Simulation summary

C6H4Ag2N4 (P21/c), conduction electrons by r²SCAN+SOC -> largest ratio of power factor to scattering time at room temperature 6.7 ×10¹⁰ W/(m K² s), largest ratio of power factor to scattering time at 600 K 13 ×10¹⁰ W/(m K² s), largest ratio of power factor to scattering time at 900 K 18 ×10¹⁰ W/(m K² s)
Sr(OH)2 (Pnma), free holes by r²SCAN+SOC -> largest ratio of power factor to scattering time at room temperature 11 ×10¹⁰ W/(m K² s), largest ratio of power factor to scattering time at 600 K 19 ×10¹⁰ W/(m K² s), largest ratio of power factor to scattering time at 900 K 22 ×10¹⁰ W/(m K² s)